First-principles data

formula, space group, case, method, remark, result
cristobalite-like germanium diselenide, No. 122, As_Se center, HSE06, -, luminescence band width at 300 K for capture of a hole by the defect with charge -1 0.29 eV
Be1 Cd3 S4, No. 121, "Li_Cd center, site 2a at 0 0 0", r²SCAN with HSE06 band edges, -, emission linewidth at 300 K for electron capture by the 0 charge state 0.43 eV
Y3ONS2, C2/m, "S vacancy, site 4i at 0.22 0 0.15", r²SCAN with HSE06 band edges, further charges may be stable, emission linewidth at 300 K for electron capture by the +2 charge state 0.43 eV
Ba₂CaWO₆ (barium calcium tungstate), No. 87, V_Ba center, r²SCAN with HSE06 band edges, further charges may be stable, emission linewidth at 300 K for electron capture by the -1 charge state 0.71 eV
Cu1 Se7 Si1 Tb3, No. 173, Zr_Tb center, r²SCAN with HSE06 band edges, -, luminescence band width at 300 K for capture of a hole by the defect with charge 0 0.27 eV
Li₂HfF₆ (lithium hexafluorohafnate), No. 162, Sc_Hf center, r²SCAN with HSE06 band edges, further charges may be stable, emission linewidth at 300 K for electron capture by the 0 charge state 0.89 eV
MgZn7Se8, F-43m, Ti on Mg's site, r²SCAN with HSE06 band edges, further charges may be stable, luminescence band width at 300 K for capture of a hole by the defect with charge 0 0.33 eV
K1 P1 S4 Sn1, No. 14, In_Sn center, r²SCAN with HSE06 band edges, -, emission linewidth at 300 K for electron capture by the 0 charge state 0.52 eV